First-principles data

According to SevenNet-0 (machine-learned potential), the Ru-Co-Ag-Al compound RuCoAg2Al6 [P3m1, No. 156] (fixed RuCoCu2Al6 cell) has an elastic constant C44 of 36.08 GPa, a Poisson's ratio (Hill average) of 0.402, a longitudinal speed of sound in a polycrystal of 6.646 km/s, a transverse speed of sound in a polycrystal of 2.692 km/s and an elastic Debye temperature of 370.3 K.
According to r²SCAN, the Mn-In-Al compound MnInAl [P42/mmc, No. 131] (remark: not the ground state; doubtful) has an elastic constant C44 of 41.28 GPa, a Poisson's ratio (Hill average) of 0.230, a longitudinal speed of sound in a polycrystal of 4.698 km/s, a transverse speed of sound in a polycrystal of 2.783 km/s and an elastic Debye temperature of 340.0 K.
According to Stillinger-Weber (force field), the cadmium mercury zinc selenide CdHgZn2Se4 [P-42m, No. 111] has an elastic constant C44 of 27.00 GPa, a Poisson's ratio (Hill average) of 0.309, a longitudinal speed of sound in a polycrystal of 3.857 km/s, a transverse speed of sound in a polycrystal of 2.026 km/s and an elastic Debye temperature of 230.0 K.
At the GGA-PBEsol level, Ga7AlSb8 [R3m] shows an elastic constant C44 of 27.30 GPa, a Poisson's ratio (Hill average) of 0.253, a Vickers hardness (empirical estimate) of 4.592 GPa, a longitudinal speed of sound in a polycrystal of 4.127 km/s, a transverse speed of sound in a polycrystal of 2.373 km/s and an elastic Debye temperature of 256.5 K.
At the EAM (force field) level, the Ta-Mo compound TaMo7 [R-3m, No. 166] shows an elastic constant C44 of 121.2 GPa, a Poisson's ratio (Hill average) of 0.304, a longitudinal speed of sound in a polycrystal of 6.096 km/s, a transverse speed of sound in a polycrystal of 3.235 km/s and an elastic Debye temperature of 428.4 K.
At the MACE-MPA-0 (machine-learned potential) level, the barium iron rhodium oxide BaFeRhO6 [P312, No. 149] shows an elastic constant C44 of 22.25 GPa, a Poisson's ratio (Hill average) of 0.325, a longitudinal speed of sound in a polycrystal of 4.657 km/s, a transverse speed of sound in a polycrystal of 2.370 km/s and an elastic Debye temperature of 318.5 K.
According to PET-MAD-S 1.6 (machine-learned potential), the Ru-Cu-Ga compound Ru4CuGa5 [P4/mmm, No. 123] has an elastic constant C44 of 73.39 GPa, a Poisson's ratio (Hill average) of 0.303, a longitudinal speed of sound in a polycrystal of 5.159 km/s, a transverse speed of sound in a polycrystal of 2.744 km/s and an elastic Debye temperature of 384.1 K.
According to PET-MAD-S 1.6 (machine-learned potential), Ca2MgAl3 [R-3m] has an elastic constant C44 of 33.17 GPa, a Poisson's ratio (Hill average) of 0.201, a longitudinal speed of sound in a polycrystal of 6.326 km/s, a transverse speed of sound in a polycrystal of 3.871 km/s and an elastic Debye temperature of 448.5 K.
According to PET-OMat-S (machine-learned potential), BaPdSiGe2 [I4mm, No. 107] has an elastic constant C44 of 44.81 GPa, a Poisson's ratio (Hill average) of 0.283, a longitudinal speed of sound in a polycrystal of 4.190 km/s, a transverse speed of sound in a polycrystal of 2.304 km/s and an elastic Debye temperature of 274.6 K.
According to PET-MAD-S 1.6 (machine-learned potential), the Li-Pd-Ga-Al compound Li3PdGa2Al3 [P-62m, No. 189] has an elastic constant C44 of 37.11 GPa, a Poisson's ratio (Hill average) of 0.226, a longitudinal speed of sound in a polycrystal of 5.425 km/s, a transverse speed of sound in a polycrystal of 3.229 km/s and an elastic Debye temperature of 427.3 K.
At the r²SCAN level, hexagonal lanthanum(III) oxide [P-3m1, No. 164] shows an elastic constant C44 of 63.76 GPa, a Poisson's ratio (Hill average) of 0.343, a longitudinal speed of sound in a polycrystal of 5.214 km/s, a transverse speed of sound in a polycrystal of 2.547 km/s and an elastic Debye temperature of 335.0 K. When it is measured, the Debye temperature is 433 K.
At the GGA-PBEsol level, SnGePAs [R3m, No. 160] shows an elastic constant C44 of 30.36 GPa, a Drude plasma energy (mean over directions) of 4.953 eV, a Drude plasma energy (in the basal plane) of 5.734 eV, a Drude plasma energy (along c) of 2.798 eV, a resistivity times mean free path, ρλ (mean over directions) of 17.43 10⁻¹⁶ Ω m² and a resistivity times mean free path, ρλ (in the basal plane) of 13.36 10⁻¹⁶ Ω m².